1. AlNb₄Te₈ (space group F4̄3m): PBE unit cell volume (52 atoms) 1432 Å³, volume per atom 27.54 Å³
2. Cu₂Te₂Tl (space group I4/mmm): r2SCAN+rVV10 volume of the unit cell (Z = 2) 242.6 Å³, volume per atom 24.26 Å³
3. Ge₂Lu₄O (space group I4/mmm): r²SCAN unit cell volume (14 atoms) 289.2 Å³
4. Br₆LiNaRe (space group P3̄1c): r2SCAN+rVV10 cell volume V 485.5 Å³, number of atoms in the cell 18
5. NiSi2P3 (space group Cc): r²SCAN unit cell volume 411.0 Å³, number of formula units Z 4
6. Cs₂O₁₁P₄ (space group C2): r²SCAN cell volume 614.0 Å³, number of atoms in the cell 34
7. Ga₂MgSe₄ (space group P4̄2m): LAK unit-cell volume (Z = 1) 183.7 Å³
8. LaS₄Sc₃ (space group Pm3̄m): PBEsol volume of the unit cell (Z = 1) 155.3 Å³
9. Ag₃Ga₃In (space group P6₃/mmc): PET-OMat-S (machine-learned potential) volume of the unit cell (Z = 2) 287.3 Å³, volume per atom 20.52 Å³
10. 3R-WS2 (space group R3m): PBE+D3(BJ) unit cell volume (hexagonal axes) 156.2 Å³, number of formula units Z 3, volume per atom 17.35 Å³
11. BrClTe₂ (space group C2/m): HSE06+D3 cell volume V 487.8 Å³, number of formula units Z 4
12. BaPb₂S₃ (space group Immm): PBEsol unit cell volume 332.0 Å³, number of formula units Z 2